First-principles data

HfZrC in P3m1 | DFT-r2SCAN | conventional cell volume: 50.88 Å³ | number of formula units Z: 1
CdZr3N4 in I4/mmm | DFT-PBEsol | conventional cell volume: 193.7 Å³ | number of formula units Z: 2
Hf8Ag2CuNi in I4/mmm | DFT-PBEsol | unit cell volume: 451.1 Å³ | number of atoms in the cell: 24
HfInTe2 in R-3m | DFT-PBEsol | unit cell volume (hexagonal axes): 373.4 Å³ | number of atoms in the cell: 12 | volume per atom: 31.12 Å³
Sc2ZnGa in P4/mmm | PET-OMAD-S (machine-learned potential) | unit-cell volume (Z = 1): 72.02 Å³
SrSnO3 in Cmcm | DFT (LDA) | conventional cell volume: 254.6 Å³ | number of formula units Z: 4 | volume per atom: 12.73 Å³
CeFeGe3 in I4mm | PET-OMat-S (machine-learned potential) | volume of the unit cell: 183.2 Å³ | number of atoms in the cell: 10
Ni7Fe10O24 in C2/m | r2SCAN+U | volume of the conventional unit cell (Z = 2): 854.4 Å³
AlIn3N4 in P-43m | DFT-PBEsol | volume of the conventional unit cell: 112.7 Å³ | number of atoms in the cell: 8 | volume per atom: 14.09 Å³
vulcanite cupric telluride | HSE06+D3 | cell volume V: 81.92 Å³ | number of formula units Z: 2 | volume per atom: 20.48 Å³
YSc2GaN4 in P1 | DFT-PBEsol | cell volume: 93.55 Å³ | number of atoms in the cell: 8
Cu2GaS3 in Cm | DFT-r2SCAN | conventional cell volume: 218.3 Å³ | number of formula units Z: 2
TaON in I41md | DFT-r2SCAN | volume of the conventional unit cell: 157.0 Å³ | number of atoms in the cell: 12 | volume per atom: 13.08 Å³
TaCl5 in C2/m | PBE0 | unit cell volume (72 atoms): 2553 Å³ | volume per atom: 35.46 Å³
MgZnBe3Se3S2 in Cmc21 | r2SCAN+rVV10 | unit cell volume: 741.6 Å³ | number of atoms in the cell: 40
MgZn2SeTe2 in I-4m2 | PET-OMat-S+D3(BJ) (machine-learned potential) | cell volume V: 333.0 Å³ | number of atoms in the cell: 12 | volume per atom: 27.75 Å³